spinel ZnIn2O4 [No. 227], antisite In on the Zn sublattice
functional: HSE06 hybrid DFT
transition level above valence band (+1/0): 2.92 eV
transition level below conduction band (+1/0): 0.03 eV

Rb2InAt6O18 [No. 148]
functional: r2SCAN meta-GGA
nearest neighbours (At–O): 1.92 Å
nearest neighbours (In–O): 2.13 Å
nearest neighbours (Rb–O): 2.86 Å

Rb2AgNbS4 [No. 70]
functional: r2SCAN meta-GGA
net moment: 0.00 μB per atom

KTlV2O6 [C2/c]
functional: r2SCAN meta-GGA
field gradient Vzz (V): -3.99 ×10²¹ V/m²
field gradient's asymmetry (V): 0.81
quadrupole coupling size (V): 5.02 MHz
highest NQR line (V): 1.00 MHz

ilmenite ZnSnO3, sheared by +1.5% between the [11-20] and [0001] axes
functional: rigid-ion Morse (force field)
energy relative to the unstrained cell: 0.318 meV/atom
shear stress: 0.608 GPa

Cu2HgSnSe2S2 [Fmm2], holes
functional: r2SCAN + spin-orbit coupling
remark: The undoped crystal's own electrons and holes change the coefficient by 10 μV/K or more up to 10¹⁹ per cm³ at 300 K, up to 10²⁰ at 600 K and up to 10²⁰ at 900 K, and the second set's often at heavier doping and lower temperature too. Those values, of which some even have their sign reversed, hang on the gap, and on giving electrons and holes the same relaxation time. r2SCAN usually makes a gap too narrow. HSE06 gives these bands a gap of 0.54 eV
Seebeck coefficient at 300 K (doping 1e+18 per cm³): -66 μV/K
Seebeck coefficient at 300 K (doping 1e+19 per cm³): 223 μV/K
Seebeck coefficient at 300 K (doping 1e+20 per cm³): 197 μV/K
Seebeck coefficient at 300 K (doping 1e+21 per cm³): 67 μV/K

Sr3Te2S [No. 164]
functional: r2SCAN+rVV10
rms displacement along one axis at 298 K (Sr): 0.102 Å
rms displacement along one axis at 298 K (Te): 0.100 Å
rms displacement along one axis at 298 K (S): 0.102 Å

YMgAl [P63/mmc]
functional: r2SCAN meta-GGA
mean Bader charge (Y): 1.28 e
mean Bader charge (Mg): 1.32 e
mean Bader charge (Al): -2.59 e

Y4N2Te3 [C2/m]
functional: r2SCAN+rVV10
distance to the next valence band: 0.20 eV

β-LaSc3(BO3)4 [No. 155]
functional: r2SCAN meta-GGA
strongest Raman line: 329 cm-1
strongest Raman line percent of area: 18
strongest Raman line efficiency: 33 ×10⁻⁹ per cm per sr
total Raman efficiency: 180 ×10⁻⁹ per cm per sr
mean electronic permittivity: 3.50

AgNaSn2I6 [R3]
functional: WC
volume: 36.8 Å³ per atom

cubic BAs [No. 216], Li at an interstitial site
functional: HSE06 hybrid DFT
transition level above valence band (+1/0): 1.79 eV
transition level below conduction band (+1/0): 0.04 eV

Sr3Ag2Br8 [No. 12]
functional: r2SCAN+rVV10
hole mass (normal to the bc plane): 1.2 m_e
hole mass (along b): 6.8 m_e
hole mass (along c): 7.3 m_e

LaCuOS [No. 129]
functional: r2SCAN meta-GGA
bulk over shear modulus: 2.10
longitudinal sound speed: 4.90 km/s
transverse sound speed: 2.65 km/s
mean sound speed: 2.95 km/s
Debye temperature: 343 K
minimum lattice thermal conductivity: 0.86 W/(m K)

olivine-type Mg2GeSe4
functional: r2SCAN0
lattice constant a: 13.446 Å
lattice constant b: 7.821 Å
lattice constant c: 6.314 Å

Ba2CuO2Cl [No. 166]
functional: r2SCAN meta-GGA
quadrupole coupling size (Cu): 55.4 MHz
highest NQR line (Cu): 27.7 MHz
field gradient Vzz (O): 5.87 ×10²¹ V/m²
field gradient's asymmetry (O): 0.00
quadrupole coupling size (O): 3.63 MHz
highest NQR line (O): 1.09 MHz

NiCo2O6 [No. 64]
functional: r2SCAN+U+rVV10 shifted to the HSE06 gap
computed onset above band gap: 0.32 eV
onset of direct absorption at 10 per μm: 2.81 eV
direct absorption at 589 nm: 0.00 per μm
efficiency of an ideal solar cell 0.5 μm thick by direct absorption: 11.7 %

Pd7ZnP2Te2 [I4/mmm]
functional: r2SCAN meta-GGA
computed band gap: 0.00 eV

alpha-LiGaSiO4
functional: r2SCAN meta-GGA
computed least direct gap: 4.92 eV

Y2Ru2Ga [No. 71]
functional: r2SCAN meta-GGA
resistivity times mean free path along worst axis: 21.5 ×10⁻¹⁶ Ω m²

antiperovskite Ti3InC [No. 221]
functional: r2SCAN meta-GGA
resistivity at 300 K of a square wire 8 nm wide in r2SCAN, with any correction for spin-orbit coupling: 65.6 μΩ cm
Drude lifetime of the electrons at 300 K in r2SCAN, with any correction for spin-orbit coupling: 13.6 fs
phonon-limited resistivity at 77 K by Ziman's formula in r2SCAN, with any correction for spin-orbit coupling: 5.24 μΩ cm
plasma energy in r2SCAN, with any correction for spin-orbit coupling: 2.88 eV
rise of the phonon-limited resistivity with temperature at 300 K in r2SCAN, with any correction for spin-orbit coupling: 0.389 % per K
ratio of the highest to the lowest resistivity by direction: 1.00

La4Ni3Pt [No. 25]
functional: r2SCAN meta-GGA
interband ε2 (3 eV): 13
interband ε2 (5 eV): 7.0

MnNi3Ga [No. 15]
functional: r2SCAN meta-GGA
plasma frequency: 3.62 eV
rms Fermi velocity: 3.35 ×10⁵ m/s
resistivity times mean free path: 13.3 ×10⁻¹⁶ Ω m²
lowest plasma frequency: 1.99 eV
highest plasma frequency: 4.63 eV
resistivity times mean free path along best axis: 8.77 ×10⁻¹⁶ Ω m²

RbNi12CuZn9Sb2 [Pmm2]
functional: r2SCAN meta-GGA
volume: 14.1 Å³ per atom

La3CuSnSe7 [P63], holes
functional: r2SCAN + spin-orbit coupling
Seebeck coefficient at 900 K (doping 1e+18 per cm³): 685 μV/K
Seebeck coefficient at 900 K (doping 1e+19 per cm³): 488 μV/K
Seebeck coefficient at 900 K (doping 1e+20 per cm³): 292 μV/K
Seebeck coefficient at 900 K (doping 1e+21 per cm³): 105 μV/K

Cs2RhCl4F2 [No. 12]
functional: r2SCAN+rVV10
hole mass (along b): 4.3 m_e
hole mass (along c): 8.6 m_e
hole mass (normal to the bc plane): 44 m_e

Ca3Ag4Ga2 [No. 12]
functional: r2SCAN meta-GGA
permittivity at 633 nm (ε1): -11
permittivity at 633 nm (ε2): 16

InN [No. 216], antisite In on the N sublattice, at the chemical potentials of the host's decomposition phases
functional: r2SCAN with HSE06 band edges
remark: further charges may be stable
formation energy with Fermi level at valence band top (charge +1): 2.12 eV
formation energy with Fermi level at valence band top (charge 0): 2.59 eV

ScSiSe3 [No. 148], Sb dopant on a Se site, at the chemical potential limit most favorable to the defect
functional: r2SCAN+rVV10 with HSE06 band edges
remark: further charges may be stable
formation energy with Fermi level in mid gap: 1.91 eV

Cu2Sb [P4/nmm], no spin
functional: r2SCAN+rVV10
density: 8.66 g/cm³
cohesive energy: 3.66 eV/atom
states at Fermi level: 0.264 per eV per atom
experimental value: Cu2Sb (cuprostibite, P4/nmm): density 8.42 g/cm³ (calculated from cell, natural mineral, X-ray)

CoIrCl6 [No. 1]
functional: HSE06 hybrid DFT
computed layer band gap: 1.19 eV

MnPd3Au2 [No. 65]
functional: r2SCAN meta-GGA
sizes of spin moments (with spin-orbit coupling, Mn): 4.18 μB